Computed values

Task: estimate the r²SCAN+U result for monoclinic CsCo₂P₆O₁₈ (C2/m).
Answer: computed bandgap 0.0 eV